Simulation summary

With r2SCAN+rVV10, we obtain for BrNSr2 [P63/mmc, no. 194] an E_above_hull of 0.0 meV atom⁻¹, a cohesive energy of 4.10 eV/atom and a ρ of 4.62 g/cm³.
With r2SCAN+rVV10, we obtain for AgCd2GaTe4 [I-42m] an E_above_hull of 6 meV atom⁻¹, a cohesive energy of 2.76 eV/atom, a ρ of 5.86 g/cm³ and a formation energy with SOC of -0.395 eV/atom.
Calculations on Bi3LaSe6 [P21/m, no. 11] with r2SCAN+rVV10 yield an E_above_hull of 3 meV atom⁻¹, a cohesive energy of 3.72 eV/atom, a ρ of 7.04 g/cm³ and a formation energy with SOC of -0.835 eV/atom.
With r2SCAN, we obtain for AsNp2Se [P4/mmm, no. 123] (remark: One compound that might be among its lowest competing phases, Np5As3Se2 (structure by analogy, space group C2/c, with 20 atoms in its primitive cell), went uncalculated, so the energy above the hull may be too low) an E_above_hull of 46 meV atom⁻¹.
Calculations on Mg2NCl [R-3m] with r2SCAN yield an E_above_hull of 5 meV atom⁻¹, a cohesive energy of 3.76 eV/atom and a ρ of 2.92 g/cm³.
Calculations on O8PaThV2 [I-4, no. 82] with r2SCAN+U yield an E_above_hull of 72 meV atom⁻¹, a ρ of 7.63 g/cm³ and a formation energy with SOC of -3.318 eV/atom.
Calculations on AsCLa3 [Cmcm, no. 63] with r2SCAN+rVV10 yield an E_above_hull of 55 meV atom⁻¹, a cohesive energy of 5.50 eV/atom and a ρ of 6.59 g/cm³.
Calculations on In2O(TeO3)2 [C2/c] with r2SCAN yield an E_above_hull of 96 meV atom⁻¹, a cohesive energy of 4.02 eV/atom, a ρ of 5.70 g/cm³ and a formation energy with SOC of -1.349 eV/atom.
Calculations on MnO11P4 [P-1, no. 2] with r2SCAN+U yield an E_above_hull of 5 meV atom⁻¹ and a ρ of 2.82 g/cm³.
With r2SCAN, we obtain for scheelite-type INaO4 [I41/a, no. 88] an E_above_hull of 111 meV atom⁻¹, a cohesive energy of 2.97 eV/atom, a ρ of 4.24 g/cm³ and a formation energy with SOC of -0.677 eV/atom. As measured, it has a density of 4.174 g/cm³ (scheelite type, single crystal, X-ray density, X-ray diffraction) and a formation enthalpy of -429.3 kJ/mol (298.15 K).
With r2SCAN+rVV10, we obtain for As2Ba3Sb4Sr3 [P-62m, no. 189] an E_above_hull of 30 meV atom⁻¹, a cohesive energy of 3.70 eV/atom, a ρ of 4.85 g/cm³ and a formation energy with SOC of -1.214 eV/atom.
With r2SCAN+rVV10, we obtain for NaCa2SbBr8 [P2/m] an E_above_hull of 34 meV atom⁻¹, a cohesive energy of 3.32 eV/atom, a ρ of 3.77 g/cm³ and a formation energy with SOC of -1.630 eV/atom.
With r2SCAN+U, we obtain for Cu2GaNdO7Sr2 [Ima2, no. 46] (remark: 4f levels left out) an E_above_hull of 0.0 meV atom⁻¹, a ρ of 6.02 g/cm³ and a net magnetic moment excluding 4f moments of 0.00 μB per formula unit.
Calculations on F8Na2PdSn [P-1, no. 2] with r2SCAN yield an E_above_hull of 57 meV atom⁻¹, a cohesive energy of 3.88 eV/atom, a ρ of 4.11 g/cm³ and a formation energy with SOC of -2.499 eV/atom.
With r2SCAN, we obtain for Na4O7V2 [C2/m, no. 12] an E_above_hull of 35 meV atom⁻¹, a cohesive energy of 4.96 eV/atom and a ρ of 2.79 g/cm³.
Calculations on Bi3Mg2O14Sb3 [R-3m, no. 166] with r2SCAN yield an E_above_hull of 7 meV atom⁻¹, a cohesive energy of 4.40 eV/atom, a ρ of 7.49 g/cm³ and a formation energy with SOC of -1.701 eV/atom.